Simulation summary

hexagonal tungsten carbide (#187), at 600 K / DFT (r2SCAN) (remark: metallic, and in good metals electrons carry most of the heat; by r2SCAN, their part is 57 W/(m K) at 300 K; the lattice part leaves out scattering by electrons, so may be too high) / a-axis lattice thermal conductivity 210 W/mK / phonon thermal conductivity along b 210 W/mK / lattice thermal conductivity κl in the c direction 240 W/mK
monoclinic niobium pentoxide (111)/monoclinic tantalum pentoxide (111) junction, coincidence cell 2 / r2SCAN+rVV10 with HSE06 band edges / VBO (Nb2O5 − Ta2O5) -0.169 eV / CBO (Nb2O5 − Ta2O5) -0.749 eV
potassium zirconate (#62) / DFT (r2SCAN) / K a-axis RMS displacement at 298 K 0.140 angstrom / b-axis RMS displacement of K at 298 K 0.119 angstrom / 298 K rms displacement ⟨u_c²⟩^(1/2) of potassium atoms 0.132 angstrom / Zr a-axis RMS displacement at 298 K 0.070 angstrom / b-axis RMS displacement of Zr at 298 K 0.088 angstrom / 298 K rms displacement ⟨u_c²⟩^(1/2) of zirconium atoms 0.093 angstrom
La2Pd4AgP3 (P-4m2) / DFT (r2SCAN) / cell volume per atom 19 Å³/atom
NbMoSi (#189) / DFT (PBEsol) / wavenumber of the lowest-lying optical phonon at the Brillouin zone centre (negative if imaginary) 125.7 cm⁻¹ / ρph(300 K) in the ab plane 92.28 uOhm cm / c-axis ρe-ph at 300 K 41.03 uOhm cm / λe-ph 0.321 / electron MFP at 300 K 4.479 nm
OsSn (#198) / hybrid DFT (HSE06) / calculated minimum direct band gap 0.67 eV / calculated band gap in the presence of spin-orbit coupling 0.26 eV
lead(II) arsenate (#14) / DFT (r2SCAN) / elastic tensor component C44 29.1 GPa / elastic tensor component C55 21.6 GPa / elastic tensor component C66 28.7 GPa / elastic tensor component C15 11.9 GPa / elastic tensor component C25 -2.3 GPa / elastic tensor component C35 -3.9 GPa
Pd12CuB4 (Im-3) / DFT (r2SCAN) / electric field gradient (EFG) Vzz at palladium nuclei 3.61 ×10²¹ V/m² / palladium electric field gradient (EFG) asymmetry parameter 0.73 / size of the Pd NMR quadrupolar coupling CQ 57.7 MHz / highest pure quadrupole resonance frequency of palladium 15.9 MHz / electric field gradient (EFG) Vzz at copper nuclei 0.00 ×10²¹ V/m² / electric field gradient (EFG) Vzz at boron nuclei 0.11 ×10²¹ V/m²
YCrO4F (#12), electron carriers / HSE06+SOC / maximum S²σ/τ at 300 K 5.4 ×10¹⁰ W/(m K² s) / maximum S²σ/τ at 600 K 12 ×10¹⁰ W/(m K² s) / maximum S²σ/τ at 900 K 16 ×10¹⁰ W/(m K² s)
Cs2Al2Si3O10 (Fdd2) / DFT (r2SCAN) / total (electronic + ionic) dielectric constant 7
Rb2GeS3 (#12), N replacing S (N_S), site 4g at 0 0.26 0, in the growth that favours it most / r2SCAN+rVV10 with HSE06 band edges / E_form (EF at midgap) 2.57 eV
Ba2GeIr3O12 (R-3m) / DFT (r2SCAN) / formation energy -1.5 eV/atom
Nb12O29(SeO4) (#5) / DFT (r2SCAN) / mean Bader charge on niobium atoms 2.91 e / mean Bader charge on selenium atoms 3.04 e / mean Bader charge on oxygen atoms -1.15 e
GaAl2P2As (#44) / r2SCAN+rVV10 / cell volume per atom 21 Å³/atom
LaAcCuO4 (#107) / hybrid DFT (HSE06) / calculated bandgap energy 3.0 eV
Ta3Cu3N (Fd-3m) / DFT (r2SCAN) / lightness (L*) 77 / color coordinate a* -2 / b* value 6 / colour coordinate C* (CIELAB) 6
BiMg30CoO32 (#123) / hybrid DFT (HSE06) / largest magnitude of the magnetisation integrated over one Co-centred atomic sphere 1.87 μ_B
AgZnGa (I4mm), In substituting for Zn, 1 in 9 / DFT (r2SCAN) / electronic DOS in a window of about ±0.4 eV centered on the Fermi energy 0.241 states/eV per atom
Ag2AuTlTiS4 (#111) / DFT (r2SCAN) / formation energy -0.6 eV/atom
SrCaCr(PO4)2 (P-1) / r2SCAN+U and HSE06 / frequency ω of the strongest infrared-active mode 1010 cm⁻¹ / IIR of the strongest band 1169 km/mol / infrared intensity sum 8490 km/mol / ωLO,max 1181 cm⁻¹
Ca3AgIn3Si2 (#189) / DFT (r2SCAN) / avg. Im ε_inter for λ from 800 to 2500 nm 24
K4AgPu3S8 (C2/m) / r2SCAN+rVV10 / formation energy -1.6 eV/atom
LiInI4 (P21/c) / hybrid DFT (HSE06) / calculated bandgap energy 3.2 eV
Cs3ScS3 (#12) / r2SCAN+rVV10 / formation energy -1.7 eV/atom
Ta3SeBr7 (#156) / r2SCAN+rVV10 / distance to the convex hull 0.0 meV per atom / cohesive energy per atom 4.51 eV/atom / density 6.95 g/cc / formation energy E_f calculated with spin–orbit coupling (SOC) -1.045 eV/atom
Zr2Ti2C3 (#12) / r2SCAN+DMFT at 600 K with a fixed double counting, paramagnetic / Eg (DMFT, paramagnetic) 0.0 eV / effective mass enhancement from dynamical mean-field theory 1.08 / DMFT electronic specific heat coefficient per formula unit 6.6 mJ/(mol K²) / highest DMFT-calculated instantaneous local moment along the quantization axis 1.50 μ_B / largest persistent on-site moment along one axis in the paramagnetic DMFT solution 0.08 μ_B
BaYGe4N7 (P63mc), holes / HSE06+SOC / S (300 K, doping 1e+18 cm⁻³) 714 μV/K / S (300 K, doping 1e+19 cm⁻³) 516 μV/K / S (300 K, doping 1e+20 cm⁻³) 318 μV/K / S (300 K, doping 1e+21 cm⁻³) 119 μV/K
Cs2HfIBr5 (#107) / r2SCAN+rVV10 / distance to the convex hull 7 meV per atom / cohesive energy per atom 3.74 eV/atom / density 4.93 g/cc / formation energy E_f calculated with spin–orbit coupling (SOC) -1.836 eV/atom
YNiSi3 (#65) / DFT (r2SCAN) / free-carrier plasma frequency 4.2 eV / Fermi velocity vF (rms) 0.69 ×10⁶ m/s / ħω_ln 19 meV / α²F(ω)/ω-weighted RMS phonon energy 23 meV / product λ⟨ω²⟩ of electron-phonon coupling strength and mean-square phonon energy 260 meV² / energy below which phonons contribute 50% of the EPC constant λ 18 meV
IrRhSi2 (#11), +1% biaxial strain in the (010) plane / SevenNet-l3i5 (machine-learned potential) / strain-induced change in total energy 1.725 meV per atom / half-trace of the in-plane stress tensor (compression negative) 2.018 GPa
La4PtBr5 (#2) / r2SCAN+rVV10 / electron effective mass me* at 5° from a 0.42 m_0 / electron effective mass at 4° from c* 2.6 m_0 / electron effective mass at 7° from the b axis 7.0 m_0
Li2SrMnBr6 (#146) / r2SCAN+U+rVV10 / formation energy -1.8 eV/atom